- Sc2OsAg intermetallic [Fm-3m]: r²SCAN theoretical density 9.07 g cm⁻³, energy above the convex hull of competing phases 77 meV/atom, atomization energy per atom 5.15 eV/atom, electronic DOS g(EF) 0.58 per eV per atom
- Sc4PtBi2 [I4/mcm]: r²SCAN theoretical density 7.65 g cm⁻³, atomization energy per atom 4.68 eV/atom